First-principles data

Task: estimate the vdW-DF3-opt1 result for 3R delafossite CuYO₂.
Answer: volume of the unit cell (hexagonal axes) 181.7 Å³ and number of atoms in the cell 12

Task: estimate the SevenNet-l3i5 (machine-learned potential) result for LaMg₂PO₂ (space group I4/mmm, no. 139).
Answer: volume of the unit cell (Z = 2) 200.1 Å³ and volume per atom 16.67 Å³

Q: What does HSE06 give for NaLi2Gd2AlSi2O8F4 (space group Ibca)?
A: The volume of the unit cell is 1754 Å³ and the number of formula units Z is 8.

Task: estimate the LDA result for rock-salt ZrN (space group Fm-3m).
Answer: volume of the unit cell 93.20 Å³ and number of atoms in the cell 8

Task: estimate the r²SCAN result for GaZn₂PN₄ (space group I4̄, no. 82).
Answer: volume of the unit cell (Z = 2) 169.6 Å³

Task: estimate the r²SCANh result for ReW₇AgSr₂₃O₄₈ (space group P1̄, no. 2).
Answer: volume of the unit cell 1169 Å³ and number of formula units Z 1

Q: What does r²SCAN give for Pd₂SrGe₄ (space group C2/m, no. 12)?
A: The volume of the unit cell (Z = 2) is 286.0 Å³ and the volume per atom is 20.43 Å³.

Q: What does optPBE-vdW give for Cd3Zn2S4Te (space group Imm2)?
A: The volume of the unit cell is 508.3 Å³, the number of atoms in the cell is 20 and the volume per atom is 25.41 Å³.

Task: estimate the HSE06 result for Sc2Hf3N4 (space group P-3m1).
Answer: volume of the unit cell 114.6 Å³, number of formula units Z 1 and volume per atom 12.74 Å³

Q: What does PBEsol give for Zn₅Ni₄Pd (space group P4/mmm, no. 123)?
A: The volume of the unit cell (Z = 1) is 119.3 Å³.

Task: estimate the PET-OMAD-S (machine-learned potential) result for Al₆N₅P (space group P3m1, no. 156).
Answer: volume of the unit cell 140.6 Å³ and number of formula units Z 1

Q: What does PBEsol give for Sr4Mg4Ga3Sn (space group Pm)?
A: The volume of the unit cell (12 atoms) is 325.3 Å³.

Q: What does r²SCAN+U+rVV10 give for MnSbF₈ (space group Cc, no. 9)?
A: The volume of the unit cell is 667.6 Å³ and the number of formula units Z is 4.

Task: estimate the PBEsol result for IrSe₂ (space group P4₂/mnm, no. 136).
Answer: volume of the unit cell (Z = 2) 122.8 Å³

Task: estimate the PBE result for BaSrTiZrO6 (space group Pmmm).
Answer: volume of the unit cell 138.7 Å³ and number of formula units Z 1

Task: estimate the r²SCAN result for LiNiMnO4 (space group Imma).
Answer: volume of the unit cell (28 atoms) 262.6 Å³

Q: What does r²SCAN+D3(BJ) give for 3R-ZrCl2 (space group R3m)?
A: The volume of the unit cell (hexagonal axes) is 192.7 Å³ and the number of formula units Z is 3.

Task: estimate the r²SCAN result for Ga₂PdPtLa (space group P4/nmm, no. 129).
Answer: volume of the unit cell (Z = 2) 195.8 Å³ and volume per atom 19.58 Å³

Task: estimate the PBEsol result for BaKSb (space group F4̄3m, no. 216).
Answer: volume of the unit cell (12 atoms) 538.1 Å³

Q: What does HSE06 give for Sr₃SiO₅ (space group P4/ncc, no. 130)?
A: The volume of the unit cell (Z = 4) is 532.1 Å³ and the volume per atom is 14.78 Å³.

Task: estimate the PBEsol result for Pt₃Co₃Mo₂ (space group Pmmm, no. 47).
Answer: volume of the unit cell (8 atoms) 105.5 Å³ and volume per atom 13.18 Å³

Q: What does TPSS give for WNi3Mg2 (space group P4/mmm)?
A: The volume of the unit cell is 80.70 Å³ and the number of formula units Z is 1.

Q: What does r²SCAN give for Sn₃ZnBa₂ (space group Fmmm, no. 69)?
A: The volume of the unit cell is 1611 Å³ and the number of atoms in the cell is 48.

Task: estimate the r²SCAN+U result for V₇RuBa₂₄O₄₀ (space group I4̄m2, no. 119).
Answer: volume of the unit cell 2527 Å³, number of formula units Z 2 and volume per atom 17.55 Å³

Task: estimate the SevenNet-0 (machine-learned potential) result for ScHfC2 (space group R-3m).
Answer: volume of the unit cell (hexagonal axes) 154.0 Å³, number of atoms in the cell 12 and volume per atom 12.84 Å³

Q: What does r²SCAN give for Au₂CeGe₂ (space group C2/m, no. 12)?
A: The volume of the unit cell is 206.7 Å³, the number of formula units Z is 2 and the volume per atom is 20.67 Å³.

Q: What does PBEsol give for Mo₄V (space group R3̄m, no. 166)?
A: The volume of the unit cell (hexagonal axes) is 222.4 Å³ and the number of formula units Z is 3.

Task: estimate the HSE06 result for Zn₂Sc (space group P6₃/mmc, no. 194).
Answer: volume of the unit cell (12 atoms) 205.2 Å³

Task: estimate the MACE-MPA-0 (machine-learned potential) result for CuSn4 (space group Ccce).
Answer: volume of the unit cell (Z = 4) 492.9 Å³ and volume per atom 24.65 Å³

Task: estimate the r²SCAN result for La3LuO6 (space group Cm).
Answer: volume of the unit cell (Z = 2) 311.5 Å³

Q: What does PBEsol give for SnGeSi (space group Imma)?
A: The volume of the unit cell (Z = 4) is 304.9 Å³.

Q: What does PBEsol give for Sn₅S₂Te₃ (space group I4/mmm, no. 139)?
A: The volume of the unit cell (20 atoms) is 565.4 Å³.